Calculated properties

Calculations on YbHfRh2 [P4/mmm] with r²SCAN yield a per-atom electron population of the occupied Yb(5d) states of 1.9, a barycentre of the filled part of the Yb 5d band referenced to the Fermi energy of -2.67 eV, a per-atom electron population of the occupied Yb(4f) states of 13.6, a barycentre of the filled part of the Yb 4f band referenced to the Fermi energy of -0.72 eV, a per-atom electron population of the occupied Hf(5d) states of 2.8 and a barycentre of the filled part of the Hf 5d band referenced to the Fermi energy of -3.31 eV.

Calculations on CaTiTa(PO$_{4}$)$_{3}$ [R3c, #161] with r2SCAN+U yield a theoretical minimum direct energy gap of 0.87 eV and a theoretical E$_{g}$^SOC of 0.79 eV.

With HSE06 + SOC, we obtain for a Hg$_{0.3125}$Zn$_{0.6875}$Se/InP heterostructure on a (110) InP substrate an E$_{v}$(first layer) - E$_{v}$(second layer) of -0.127 eV, a theoretical energy gap of the first layer of 1.185 eV and a theoretical energy gap of the second layer of 1.384 eV.

Calculations on holes in ErPtSb [F$\bar{4}$3m, #216] with r2SCAN + SOC (remark: The undoped crystal's own electrons and holes change the coefficient by 10 μV/K or more up to 10¹⁸ per cm³ at 300 K, up to 10¹⁹ at 600 K and up to 10¹⁹ at 900 K, and the second set's often at heavier doping and lower temperature too. Those values hang on the gap, and on giving electrons and holes the same relaxation time. In the DFT code and without spin-orbit coupling, HSE06 gives these bands a gap of 0.67 eV) yield a peak τ-scaled power factor σS²/τ at 300 K of 3.5 ×10¹⁰ W/(m K² s), a peak τ-scaled power factor σS²/τ at 600 K of 11 ×10¹⁰ W/(m K² s) and a peak τ-scaled power factor σS²/τ at 900 K of 25 ×10¹⁰ W/(m K² s).